DFT results

Mg5Al2Po3Se5 (Cm); r²SCAN+rVV10; conventional cell volume (30 atoms) 895.8 Å³
Mg2STe (P3m1); CHGNet 0.3.0 (machine-learned potential); conventional cell volume 226.5 Å³; number of formula units Z 2
Sc3UN4 (Cmmm); r²SCAN; conventional cell volume 196.6 Å³; number of formula units Z 2
Al3As2Sb (I-4m2); PET-OMAD-S (machine-learned potential); conventional cell volume (Z = 2) 298.3 Å³
SiV2W (Ama2); r²SCAN; conventional cell volume 215.0 Å³; number of formula units Z 4
Cs3MoO8Re (R3m); r²SCAN; conventional cell volume (hexagonal axes) 840.8 Å³; number of formula units Z 3
AuNa2 (I4/mcm); LDA; conventional cell volume (Z = 4) 277.3 Å³; volume per atom 23.11 Å³
NiSb (Fm-3m); PBEsol; conventional cell volume (Z = 4) 139.2 Å³
PdNiBi2 (P-3m1); PBE; conventional cell volume 86.14 Å³; number of formula units Z 1; volume per atom 21.53 Å³
Fe3Y (R-3m); B3LYP; conventional cell volume (hexagonal axes) 598.3 Å³; number of formula units Z 9
Ba4SSe3 (Cmmm); M06-SX; conventional cell volume 580.5 Å³; number of formula units Z 2
AgInLiZn (F-43m); PET-OMAD-S (machine-learned potential); conventional cell volume (16 atoms) 265.4 Å³